[HSE06 hybrid DFT] monoclinic HfO2 [P2_1/c], Sc-on-Hf substitution adjacent to a Ba-on-Hf substitution (Sc_Hf–Ba_Hf) (remark: the host may rearrange around Ba_Hf–Sc_Hf(0); the host may rearrange around Ba_Hf(+1); a lower state of Ba_Hf(+1) may be missing; the host may rearrange around Sc_Hf(+1)): binding energy (positive if they attract) (Fermi level at the host's own trapped hole's level) = 0.37 eV
[r2SCAN meta-GGA] 4H-SiC [P6_3mc], Si-site vacancy adjacent to a Si-site vacancy (V_Si–V_Si) (remark: v_Si–v_Si(0) can rearrange into a lower defect; v_Si can rearrange into a lower defect): binding energy (positive if they attract) (v_Si(0) + v_Si(0) → v_Si–v_Si(0)) = 0.09 eV
[HSE06 hybrid DFT] molybdenite (MoS2) [P6_3/mmc], Se-on-S substitution adjacent to a F-on-S substitution (Se_S–F_S): binding energy (positive if they attract) (F_S(+1) + Se_S(0) → F_S–Se_S(+1)) = 0.01 eV
[HSE06 hybrid DFT] alpha-Al2O3 [R-3c], O interstitial adjacent to a Ga-on-Al substitution (O_i–Ga_Al): binding energy (positive if they attract) (Ga_Al(0) + O_i(+1) → Ga_Al–O_i(+1)) = 0.15 eV, binding energy (positive if they attract) (Ga_Al(0) + O_i(0) → Ga_Al–O_i(0)) = 0.03 eV, binding energy (positive if they attract) (Ga_Al(0) + O_i(-2) → Ga_Al–O_i(-2)) = 0.22 eV
[HSE06 hybrid DFT] C [Fd-3m], Al on C's site next to Be on C's site: binding energy (positive if they attract) (Fermi level at the valence band's top) = 5.45 eV, binding energy (positive if they attract) (Fermi level at mid-gap) = 2.69 eV, binding energy (positive if they attract) (Fermi level at the conduction band's bottom) = -2.61 eV, binding energy (positive if they attract) (between neutral defects) = 5.07 eV
[HSE06 hybrid DFT] beta-Ga2O3, Si-on-Ga substitution adjacent to a N-on-O substitution (Si_Ga–N_O) (remark: the host may rearrange around N_O–Si_Ga(+6); N_O–Si_Ga(+6) may not be converged): binding energy (positive if they attract) (N_O(+4) + Si_Ga(+1) + h⁺ → N_O–Si_Ga(+6)) = -1.36 eV
[PBE0] alpha-quartz SiO2 [P3_221], Mg-on-Si substitution adjacent to an As-on-Si substitution (Mg_Si–As_Si) (remark: As_Si–Mg_Si(-3) has rearranged away from the named sites; the host may rearrange around As_Si–Mg_Si(-3); As_Si–Mg_Si(-3) may not be converged): binding energy (positive if they attract) (As_Si(-1) + Mg_Si(-2) → As_Si–Mg_Si(-3)) = -1.46 eV
[HSE06 hybrid DFT] β-Si3N4 [P63/m], vacancy of Si next to interstitial O (remark: v_Si–O_i(-4) may not be converged; v_Si–O_i can rearrange into a lower defect; v_Si can rearrange into a lower defect; the host may rearrange around O_i(-2)): binding energy (positive if they attract) (v_Si(-2) + O_i(-2) → v_Si–O_i(-4)) = 0.04 eV
[r2SCAN meta-GGA] c-In2O3, O interstitial adjacent to a Sn-on-In substitution (O_i–Sn_In): binding energy (positive if they attract) (Sn_In(+1) + O_i(0) → Sn_In–O_i(+1)) = 0.05 eV, binding energy (positive if they attract) (Sn_In(+1) + O_i(-2) → Sn_In–O_i(-1)) = 0.89 eV
[r2SCAN meta-GGA] A-type La2O3, O-site vacancy adjacent to a N-on-O substitution (V_O–N_O) (remark: N_O–v_O(+7) has rearranged away from the named sites; N_O–v_O(+7) may not be converged; the host may rearrange around N_O(+5); N_O(+5) may not be converged; a level of N_O–v_O may be missing): binding energy (positive if they attract) (N_O(+5) + v_O(+2) → N_O–v_O(+7)) = -0.85 eV
[PBE0] wurtzite AlN [P63mc], Mg on Al's site next to Mg on Al's site: binding energy (positive if they attract) (Mg_Al(0) + Mg_Al(0) → Mg_Al–Mg_Al(0)) = 0.13 eV, binding energy (positive if they attract) (Mg_Al(-1) + Mg_Al(0) → Mg_Al–Mg_Al(-1)) = 0.29 eV, binding energy (positive if they attract) (Mg_Al(-1) + Mg_Al(-1) → Mg_Al–Mg_Al(-2)) = -0.62 eV
[r2SCAN meta-GGA] cubic Sc2O3, H interstitial adjacent to a Mg-on-Sc substitution (H_i–Mg_Sc): binding energy (positive if they attract) (Mg_Sc(-1) + H_i(+1) → Mg_Sc–H_i(0)) = 0.52 eV, binding energy (positive if they attract) (Mg_Sc(-1) + H_i(-1) → Mg_Sc–H_i(-2)) = -0.19 eV
[HSE06 hybrid DFT] ordered Hf0.5Zr0.5O2 [Pc], Hf-site vacancy adjacent to a Ta-on-Hf substitution (V_Hf–Ta_Hf), an ordered alloy (remark: Ta_Hf–v_Hf(-5) may not be converged; v_Hf can rearrange into a lower defect): binding energy (positive if they attract) (Ta_Hf(-1) + v_Hf(-4) → Ta_Hf–v_Hf(-5)) = -0.17 eV
[PBE0] rhombohedral LaAlO3 [R-3c], O-site vacancy adjacent to a La-site vacancy (V_O–V_La): binding energy (positive if they attract) (v_La(0) + v_O(+2) → v_La–v_O(+2)) = 0.39 eV, binding energy (positive if they attract) (v_La(-1) + v_O(+2) → v_La–v_O(+1)) = 0.77 eV, binding energy (positive if they attract) (v_La(-2) + v_O(+2) → v_La–v_O(0)) = 0.99 eV, binding energy (positive if they attract) (v_La(-3) + v_O(+2) → v_La–v_O(-1)) = 1.26 eV, binding energy (positive if they attract) (v_La(-3) + v_O(+1) → v_La–v_O(-2)) = 0.55 eV, binding energy (positive if they attract) (v_La(-3) + v_O(0) → v_La–v_O(-3)) = -0.08 eV
[HSE06 hybrid DFT] monoclinic ZrO2, O-site vacancy adjacent to a Sc-on-Zr substitution (V_O–Sc_Zr): binding energy (positive if they attract) (Sc_Zr(0) + v_O(+2) → Sc_Zr–v_O(+2)) = 0.54 eV, binding energy (positive if they attract) (Sc_Zr(-1) + v_O(+2) → Sc_Zr–v_O(+1)) = 0.78 eV, binding energy (positive if they attract) (Sc_Zr(-1) + v_O(+1) → Sc_Zr–v_O(0)) = 0.43 eV, binding energy (positive if they attract) (Sc_Zr(-1) + v_O(0) → Sc_Zr–v_O(-1)) = 0.00 eV
[HSE06 hybrid DFT] alpha-GaN, Sc-on-Ga substitution adjacent to a Fe-on-Ga substitution (Sc_Ga–Fe_Ga): binding energy (positive if they attract) (Fe_Ga(0) + Sc_Ga(0) + h⁺ → Fe_Ga–Sc_Ga(+1)) = 0.06 eV, binding energy (positive if they attract) (Fe_Ga(0) + Sc_Ga(0) → Fe_Ga–Sc_Ga(0)) = 0.04 eV, binding energy (positive if they attract) (Fe_Ga(-1) + Sc_Ga(0) → Fe_Ga–Sc_Ga(-1)) = 0.09 eV
[HSE06 hybrid DFT] zinc-blende Si0.5Ge0.5, Si-site vacancy adjacent to an As-on-Si substitution (V_Si–As_Si), an ordered alloy (remark: As_Si–v_Si(0) can rearrange into a lower defect): binding energy (positive if they attract) (between neutral defects) = 1.12 eV
[HSE06 hybrid DFT] B4 ZnO, O-site vacancy adjacent to a Sn-on-Zn substitution (V_O–Sn_Zn): binding energy (positive if they attract) (Sn_Zn(+2) + v_O(0) → Sn_Zn–v_O(+2)) = 1.09 eV
[PBE0] cubic Y2O3 [Ia-3], Al on Y's site next to Zr on Y's site: binding energy (positive if they attract) (Al_Y(+1) + Zr_Y(+1) → Al_Y–Zr_Y(+2)) = -0.02 eV, binding energy (positive if they attract) (Al_Y(0) + Zr_Y(+1) → Al_Y–Zr_Y(+1)) = 0.18 eV, binding energy (positive if they attract) (Al_Y(0) + Zr_Y(0) → Al_Y–Zr_Y(0)) = 0.28 eV, binding energy (positive if they attract) (Al_Y(-1) + Zr_Y(0) → Al_Y–Zr_Y(-1)) = 0.26 eV
[r2SCAN meta-GGA] zinc-blende GaAs, O-on-As substitution adjacent to Ga on the As site (O_As–Ga_As): binding energy (positive if they attract) (Ga_As(0) + O_As(+1) → Ga_As–O_As(+1)) = 0.42 eV, binding energy (positive if they attract) (Ga_As(-1) + O_As(+1) → Ga_As–O_As(0)) = 0.59 eV, binding energy (positive if they attract) (Ga_As(-2) + O_As(+1) → Ga_As–O_As(-1)) = 0.82 eV
[PBE0] α-CaF2, O-on-F substitution adjacent to a Na-on-Ca substitution (O_F–Na_Ca): binding energy (positive if they attract) (Na_Ca(-1) + O_F(0) → Na_Ca–O_F(-1)) = 0.11 eV, binding energy (positive if they attract) (Na_Ca(-1) + O_F(-1) → Na_Ca–O_F(-2)) = -0.95 eV
[HSE06 hybrid DFT] diamond cubic Si [Fd-3m], Cl interstitial adjacent to a substitutional Se impurity (Cl_i–Se_Si): binding energy (positive if they attract) (Fermi level at the valence band's top) = 0.13 eV, binding energy (positive if they attract) (Fermi level at mid-gap) = 1.24 eV, binding energy (positive if they attract) (Fermi level at the conduction band's bottom) = 1.57 eV, binding energy (positive if they attract) (between neutral defects) = 1.57 eV
[HSE06 hybrid DFT] cuprite (Cu2O), O-site vacancy adjacent to a Cu-site vacancy (V_O–V_Cu): binding energy (positive if they attract) (v_Cu(-1) + v_O(0) → v_Cu–v_O(-1)) = -0.28 eV
[HSE06 hybrid DFT] zinc-blende CdTe [F-43m], In on Cd's site next to a vacancy of Te: binding energy (positive if they attract) (In_Cd(+1) + v_Te(+2) → In_Cd–v_Te(+3)) = -0.92 eV, binding energy (positive if they attract) (In_Cd(+1) + v_Te(0) → In_Cd–v_Te(+1)) = 0.62 eV, binding energy (positive if they attract) (In_Cd(+1) + v_Te(0) + 2 e⁻ → In_Cd–v_Te(-1)) = 0.73 eV
[HSE06 hybrid DFT] InGaZnO4 [P2/m], H interstitial adjacent to an Al-on-Ga substitution (H_i–Al_Ga), an ordered alloy: binding energy (positive if they attract) (Fermi level at the valence band's top) = 0.03 eV, binding energy (positive if they attract) (Fermi level at mid-gap) = 0.03 eV, binding energy (positive if they attract) (Fermi level at the conduction band's bottom) = 0.03 eV, binding energy (positive if they attract) (between neutral defects) = 0.03 eV
[PBE0] zircon-type ZrSiO4, Y-on-Zr substitution adjacent to a F-on-O substitution (Y_Zr–F_O) (remark: the host may rearrange around F_O–Y_Zr(-2); the host may rearrange around F_O(-1)): binding energy (positive if they attract) (F_O(-1) + Y_Zr(-1) → F_O–Y_Zr(-2)) = -0.13 eV
[HSE06 hybrid DFT] 2H-WS2 [P6_3/mmc], Re-on-W substitution adjacent to a C-on-S substitution (Re_W–C_S) (remark: the donor level of Re_W is probably too deep): binding energy (positive if they attract) (C_S(-1) + Re_W(+1) → C_S–Re_W(0)) = 0.73 eV, binding energy (positive if they attract) (C_S(-1) + Re_W(0) → C_S–Re_W(-1)) = 0.88 eV
[PBE0] cassiterite (SnO2), H interstitial adjacent to a Ta-on-Sn substitution (H_i–Ta_Sn): binding energy (positive if they attract) (Ta_Sn(+1) + H_i(+1) → Ta_Sn–H_i(+2)) = -0.32 eV